DFT results

CuCoCrO₄ (space group P4₁22) was studied in r2SCAN+U, where its mean phonon frequency equals 405 cm-1, its Debye temperature of the mean phonon frequency equals 778 K, its widest phonon gap equals 0 cm-1, its zero point energy equals 75.4 meV/atom and its isochoric specific heat at 298 K equals 0.526 J/(g K).

AgAuP₃ (space group C2/m) was studied in r2SCAN + SOC (remark: The undoped crystal's own electrons and holes change the coefficient by 10 μV/K or more up to 10¹⁸ per cm³ at 300 K, up to 10¹⁹ at 600 K and up to 10²⁰ at 900 K, and the second set's often at heavier doping and lower temperature too. Those values, of which some even have their sign reversed, hang on the gap, and on giving electrons and holes the same relaxation time. r2SCAN usually makes a gap too narrow. HSE06 gives these bands a gap of 0.56 eV), where its undoped conductivity over relaxation time (300 K) equals 0.039 ×10¹⁸ per Ω m s, its undoped conductivity over relaxation time (600 K) equals 0.59 ×10¹⁸ per Ω m s and its undoped conductivity over relaxation time (900 K) equals 1.9 ×10¹⁸ per Ω m s.

FePd₆Bi (space group P4/mmm) was studied in r2SCAN, where its sizes of spin moments (with spin-orbit coupling, Fe) equals 3.65 μB.

Within r2SCAN+U, Na2NpPuCl8 (space group P2/m) is found to have a field gradient Vzz (Na) of 0.50 ×10²¹ V/m², a field gradient's asymmetry (Na) of 0.66, a quadrupole coupling size (Na) of 1.27 MHz and a highest NQR line (Na) of 0.677 MHz.

Within r2SCAN + SOC, holes in AgGa5Te8 (space group C2) (remark: The undoped crystal's own electrons and holes change the coefficient by 10 μV/K or more up to 10¹⁸ per cm³ at 300 K, up to 10¹⁹ at 600 K and up to 10²⁰ at 900 K, and the second set's often at heavier doping and lower temperature too. Those values, of which some even have their sign reversed, hang on the gap, and on giving electrons and holes the same relaxation time. r2SCAN usually makes a gap too narrow. HSE06 gives these bands a gap of 0.56 eV) is found to have a highest power factor over relaxation time (with a coefficient of at least 100 microvolt per K, 300 K) of 6.2 ×10¹⁰ W/(m K² s).

barium-I was studied in r2SCAN, where its shear modulus equals 5.9 GPa, its Young's modulus equals 14.4 GPa, its Poisson ratio equals 0.22, its density equals 3.51 g/cm³, its hydrostatic bulk modulus equals 8.5 GPa and its universal anisotropy index equals 1.4. Measurements on Ba (Im-3m) find a shear modulus of 4.84 GPa, a Young's modulus of 12.4 GPa (bcc), a Poisson's ratio of 0.276 (bcc (A2)), a density of 3.61 g/cm³ (bcc (A2), 298 K) and a bulk modulus of 10.3 GPa (bcc, 298 K, annealed).

Within r2SCAN, VRh₃ (space group P6₃/mmc) is found to have a states at the Fermi level of 0.58 per eV per atom.

GaPaMoO6 (space group P42nm) was studied in r2SCAN shifted to the HSE06 gap, where its theoretical onset above band gap equals 0.01 eV, its onset of direct absorption at 10 per μm equals 1.83 eV, its direct absorption at 589 nm equals 19 per μm and its efficiency of an ideal solar cell 0.5 μm thick by direct absorption equals 28.5 %.

Within r2SCAN+U shifted to the HSE06 gap, dicalcium ferrite (Ca₂Fe₂O₅) (space group Ima2) is found to have an onset of direct absorption at 1 per μm of 3.60 eV, a theoretical onset above band gap of 0.38 eV, an onset of direct absorption at 10 per μm of 4.41 eV, a direct absorption at 589 nm of 0.00 per μm and an efficiency of an ideal solar cell 0.5 μm thick by direct absorption of 1.1 %.

Pd₃VTe₄ (space group P4̄3m) was studied in r2SCAN+rVV10, where its magnetisation equals 0.089 T and its spin polarisation at Fermi level equals 32 %.

ZrNi₂Ir (space group Pmmn) was studied in r2SCAN, where its states at Fermi level with spin-orbit coupling equals 0.69 per eV per atom and its cohesive energy with spin-orbit coupling equals 5.80 eV/atom.

Sc₃FeAl₃Si₂ (space group P6̄2m) was studied in r2SCAN, where its log moment slope with log volume equals 2.59 and its hydrostatic bulk modulus equals 107 GPa.

CsGdNiO₃ (space group Cmcm) was studied in r2SCAN+U, where its nearest neighbours (Ni–O) equals 1.92 Å, its nearest neighbours (Gd–O) equals 2.32 Å and its nearest neighbours (Cs–O) equals 3.18 Å.

Ca2SnS4 (space group Pbam) was studied in r2SCAN+rVV10, where its magnetic moment equals 0.00 μB/atom.

Within PET-OMat-S (machine-learned potential), InAlSb₂ (space group P3m1) (-1.5% (0001) biaxial strain) is found to have a mean lattice thermal conductivity at 300 K of 10.80 W/(m K), a lattice thermal conductivity across the c axis at 300 K of 11.46 W/(m K), a lattice thermal conductivity along the c axis at 300 K of 9.486 W/(m K) and a mean lattice thermal conductivity at 300 K with a single isotope of each element of 10.88 W/(m K).

Ti₂AuAl (space group I4/mmm) was studied in PBEsol+DMFT, where its largest lasting moment of a d shell in the paramagnet equals 0.454 μB, its largest instantaneous moment of a d shell equals 1.701 μB and its mass enhancement of the quasiparticles equals 1.455.